First-principles data

CrInTeO6 (P321, No. 150) by r2SCAN, with HSE06's ε∞ => maximum longitudinal piezoelectric voltage coefficient 7.9 mV m/N, maximum thickness-extensional electromechanical coupling k_t² 0.1 %, max. thickness-shear k² 0.3 %, maximum piezoelectric energy-harvesting FOM (e31,f)²/(ε_0ε_r) 0.7 GPa